{"compound": "bismuth phosphate", "space_group": "Cmcm", "method": "DFT-PBEsol", "volume of the unit cell (Z = 4) [Å³]": 320.0, "volume per atom [Å³]": 13.34}
{"compound": "Ba12AlZn2", "space_group": "I4/m", "method": "DFT-HSE06", "unit cell volume (30 atoms) [Å³]": 1583, "volume per atom [Å³]": 52.77}
{"compound": "InBN2", "space_group": "I-42d", "method": "DFT-r2SCAN", "volume of the conventional unit cell (16 atoms) [Å³]": 154.3}
{"compound": "Nb₅MoSn₂", "space_group": "P-4m2", "method": "r²SCAN+SOC", "unit-cell volume [Å³]": 145.9, "number of formula units Z": 1}
{"compound": "MgZrIrRh", "space_group": "F-43m", "method": "DFT-HSE06", "volume of the conventional unit cell [Å³]": 256.4, "number of atoms in the cell": 16}
{"compound": "Sc2H2IBr3", "space_group": "P3m1", "method": "PET-MAD-S 1.6+D3(BJ) (machine-learned potential)", "unit cell volume [Å³]": 161.2, "number of atoms in the cell": 8, "volume per atom [Å³]": 20.15}
{"compound": "Cd₂Ge₂BiAs₃", "space_group": "C2", "method": "r²SCAN+rVV10", "volume of the unit cell (Z = 2) [Å³]": 431.5}
{"compound": "α-calcium fluoride", "method": "DFT-PBEsol", "volume of the unit cell (12 atoms) [Å³]": 159.8, "volume per atom [Å³]": 13.32}
{"compound": "IrCo₃Ag", "space_group": "R3m", "method": "MACE-MPA-0 (machine-learned potential)", "volume of the unit cell (hexagonal axes, 15 atoms) [Å³]": 199.5}
{"compound": "TiO2", "space_group": "P42/nmc", "method": "rigid-ion Morse (force field)", "remark": "doubtful: it relaxed to a cell whose proportions differ from the given one's by over 8%", "cell volume [Å³]": 69.22, "number of atoms in the cell": 6}
{"compound": "BaMg₂Sb₂", "space_group": "I4/mmm", "method": "HSEsol", "cell volume (10 atoms) [Å³]": 298.6}
{"compound": "Th₂N", "space_group": "R-3m", "method": "DFT-r2SCAN", "volume of the conventional unit cell (hexagonal axes, Z = 3) [Å³]": 212.6}